Computed values

Compound	Space group	Method	Result
cubic perovskite lithium tantalate	-	DFT-LDA	volume of the conventional unit cell 59.83 Å³; number of formula units Z 1
trigonal Cd2MgSe3	P3m1	DFT-LDA	unit cell volume 159.1 Å³; number of formula units Z 1; volume per atom 26.52 Å³
monoclinic K2MnHf2Te6	C2/m	r2SCAN+rVV10	unit cell volume 737.9 Å³; number of formula units Z 2; volume per atom 33.54 Å³
BSe	R-3m	PBEsol+D3(BJ)	unit-cell volume (hexagonal axes) 185.7 Å³; number of atoms in the cell 12
tetragonal NiAu2Zn	P4/mmm	DFT (PBEsol)	unit cell volume 57.37 Å³; number of atoms in the cell 4
trigonal In4Al2N3P3	P3m1	MACE-MPA-0 (machine-learned potential)	volume of the conventional unit cell (Z = 1) 226.2 Å³
Cu3Ir	Pm-3m	DFT (PBEsol)	unit cell volume (Z = 1) 48.48 Å³; volume per atom 12.12 Å³
orthorhombic HfAl2Si	Cmcm	AM05	unit-cell volume (Z = 4) 259.2 Å³
rhombohedral Sr2NiGe	R3m	SevenNet-0 (machine-learned potential)	volume of the unit cell (hexagonal axes) 400.5 Å³; number of atoms in the cell 12
tetragonal Pb2TeSe	P4/mmm	GFN1-xTB (tight binding)	cell volume V 112.9 Å³; number of atoms in the cell 4
rhombohedral In3Al2N3As2	R3m	r2SCAN+D3(BJ)	conventional cell volume (hexagonal axes) 533.1 Å³; number of formula units Z 3
rhombohedral Fe2CoNi	R-3m	MEAM (force field)	unit cell volume (hexagonal axes, Z = 3) 137.3 Å³
trigonal W2NbC3	P-3m1	DFT (PBE)	cell volume V 64.29 Å³; number of atoms in the cell 6; volume per atom 10.72 Å³
MoCoP	Pnma	DFT (PBE)	conventional cell volume (12 atoms) 145.9 Å³
rhombohedral ScTaP2	R-3m	DFT (PBEsol)	volume of the conventional unit cell (hexagonal axes) 199.4 Å³; number of atoms in the cell 12
PbZrO3	R-3	DFT (PBEsol)	unit cell volume (hexagonal axes, Z = 6) 483.3 Å³
tetragonal Ga6Al	P4/nbm	r2SCAN meta-GGA	volume of the unit cell 265.3 Å³; number of atoms in the cell 14
tetragonal RuCu2	I4/mmm	PET-OMat-S (machine-learned potential)	volume of the conventional unit cell 75.78 Å³; number of formula units Z 2
monoclinic Na2Mg5Al18O32F2	C2/m	r2SCAN meta-GGA	unit cell volume 1135 Å³; number of atoms in the cell 118
monoclinic Ba3O2At2	C2/m	r2SCAN+rVV10	cell volume 469.7 Å³; number of atoms in the cell 14; volume per atom 33.55 Å³
LaY	P63/mmc	PET-OMAD-S (machine-learned potential)	cell volume 130.6 Å³; number of formula units Z 2; volume per atom 32.65 Å³
CoNi7H	F-43m	r2SCAN meta-GGA	unit cell volume 346.3 Å³; number of atoms in the cell 36
Ga4PAs2Sb	R3m	vdW-DF-cx	volume of the conventional unit cell (hexagonal axes, 24 atoms) 584.8 Å³
monoclinic ReMo2Te6	C2/m	r2SCAN+rVV10	volume of the conventional unit cell (Z = 2) 465.5 Å³
orthorhombic Ba4B11O20F	Cmc21	r2SCAN meta-GGA	volume of the unit cell 1760 Å³; number of atoms in the cell 144
InAlTe3	R-3	DFT (PBEsol)	unit cell volume (hexagonal axes, Z = 6) 873.9 Å³
Fe4Ti2Mn2Ge7	I4/mmm	DFT (PBE)	cell volume (Z = 4) 848.4 Å³
CsHSeO4	P21/c	r2SCAN+rVV10	unit cell volume 469.6 Å³; number of atoms in the cell 28
hexagonal AgNiZn	P-62m	DFT (PBEsol)	volume of the conventional unit cell (Z = 3) 125.2 Å³; volume per atom 13.91 Å³
RuCoNiGe6	C2/c	DFT (PBEsol)	volume of the conventional unit cell 555.3 Å³; number of formula units Z 4
monoclinic In4SnO8	C2/m	MACE-MPA-0 (machine-learned potential)	unit cell volume 390.8 Å³; number of atoms in the cell 26
tetragonal MgTi2Cr	P4/mmm	N12	cell volume (Z = 1) 66.05 Å³